Calculated properties

## Mo7 Nb1 (R-3m), neutral molybdenum vacancy defect (site 3 of 3), 32-atom cell
r²SCAN-L results
N(E) within ~0.4 eV of EF: 0.637 states/eV per atom

## AlIr2Cu21 (P2/m)
r²SCAN results
N(E) within ~0.4 eV of EF: 0.351 states/eV per atom